Simulation summary

1. rock-salt RbCl (Fm-3m): PET-OMat-S+D3(BJ) (machine-learned potential) unit cell volume (8 atoms) 286.0 Å³
2. HfTaMo2C4 (Cmmm): HSE06 unit cell volume 173.7 Å³, number of formula units Z 2, volume per atom 10.85 Å³